Calculated properties

Calculations on CrSbO4 (Cmmm) (at 300 K) with r²SCAN+U yield a frequency at which the normalised accumulated lattice thermal conductivity reaches 50% of 115 cm⁻¹ and a frequency at which the normalised accumulated lattice thermal conductivity reaches 90% of 270 cm⁻¹.
Calculations on C10H12Cl2CuN4O2 (P-1, No. 2) with r²SCAN+rVV10 yield a bulk/shear modulus ratio of 2.14, a longitudinal wave speed cL of 3.62 km s⁻¹, a transverse acoustic velocity of 1.94 km s⁻¹, an average elastic wave velocity vm of 2.17 km s⁻¹, a Debye temperature of 301 K and a lower limit of lattice thermal conductivity of 0.91 W/m·K.
Calculations on Cd4STe3 (Pmn21, No. 31) with r²SCAN+rVV10 yield a S-site Vzz of -0.42 ×10²¹ V/m², a (Vxx − Vyy)/Vzz at the S site of 0.07, a magnitude of e²qQ/h at the S site of 0.711 MHz and a highest zero-field quadrupole resonance frequency of the S nuclei of 0.356 MHz.
Calculations on Cd3Hg2S4Se (R3m, No. 160) with MACE-MPA-0 (machine-learned potential) yield a cell volume per atom of 27 Å^3/atom.